First-principles data

Crystal  Symmetry  Theory  Aggregate compressional wave velocity VP [km s⁻¹]  Shear sound speed (polycrystalline) [km s⁻¹]  Debye temperature from elastic wave velocities [K]
cubic AlKCs₂H₆  Fm3̄m, cubic  PET-OMAD-S (machine-learned potential)  3.641  2.270  292.0
Al2In2P3Sb  Pmm2  GGA-PBEsol  5.177  2.836  323.1
monoclinic TiZr₂Mg₃N₆  C2/m, monoclinic  GGA-PBEsol  8.738  5.289  787.6
La3Tl3S3TeSe2  Cm  GGA-PBEsol  3.132  1.712  182.2
cubic RuGe  Pm3̄m, cubic  DFT-LDA  5.803  2.821  399.1
AlB3P3As  Pm  r²SCAN  9.051  5.640  762.5
orthorhombic AuCuPd₈  Cmmm, orthorhombic  GGA-PBEsol  4.558  1.992  274.6
cubic Mg₆W  Fm3̄m, cubic  PET-OMat-S (machine-learned potential)  5.156  3.037  358.7
AuCrO2  Cmcm  r²SCAN  5.149  2.450  358.9
monoclinic GaAuZr  C2/m, monoclinic  GGA-PBEsol  4.430  2.243  286.4